Simulation summary

[r²SCAN] Sc6CoRh2 (Fmmm, no. 69): average Bader volume of Sc = 14.8 Å³, average Bader volume of Co = 26.2 Å³, average Bader volume of Rh = 30.4 Å³
[r²SCAN] PaNpVO6 (P-31c): local magnetic moment on Pa = 0.07 μB, local magnetic moment on Np = 2.72 μB, local magnetic moment on V = 1.43 μB